Computed values

| Compound | Space group | Method | Volume of the unit cell [Å³] | Number of atoms in the cell |
|---|---|---|---|---|
| IrSi2 | Pnnm | DFT (PBEsol) | 92.18 | 6 |